Computed values

PET-OMat-S (machine-learned potential) run on LaZn4Ga2 (P2/m) finished: unit cell volume (Z = 1) = 129.9 Å³
GGA-PBEsol run on Hg2Zn3S2Te3 (Imm2) finished: cell volume = 533.3 Å³, number of formula units Z = 2